[DFT (r2SCAN)] AgPd8 [I4/mmm], +2.4% biaxial strain in the (001) plane: strain perpendicular to the (001) plane = -3.685 %
[DFT (r2SCAN)] Zr10CrW [P-1], -0.8% biaxial strain in the (001) plane: strain perpendicular to the (001) plane = 0.802 %
[DFT (r2SCAN)] In2NAs [P-4m2], -1.6% biaxial strain in the (001) plane: strain perpendicular to the (001) plane = 2.121 %